Calculated properties

* sodalite-type Cd₄Al₆O₁₂Te, hole-type charge carriers: HSE06 with spin–orbit coupling (remark: The holes are so heavy that they may hop rather than move in bands, which the calculation assumes) highest power factor over relaxation time (300 K) 4.4 ×10¹⁰ W/(m K² s), highest power factor over relaxation time (600 K) 2.9 ×10¹⁰ W/(m K² s), highest power factor over relaxation time (900 K) 2.1 ×10¹⁰ W/(m K² s)
* Al₂CS (space group P4̄m2, tetragonal), conduction electrons: r²SCAN with spin–orbit coupling (remark: The undoped crystal's own electrons and holes change the coefficient by 10 μV/K or more up to 10¹⁸ per cm³ at 900 K, and the second set's often at heavier doping and lower temperature too. Those values hang on the gap, and on giving electrons and holes the same relaxation time. r2SCAN usually makes a gap too narrow. HSE06 gives these bands a gap of 1.18 eV) highest power factor over relaxation time (300 K) 2.2 ×10¹⁰ W/(m K² s), highest power factor over relaxation time (600 K) 6.0 ×10¹⁰ W/(m K² s), highest power factor over relaxation time (900 K) 11 ×10¹⁰ W/(m K² s)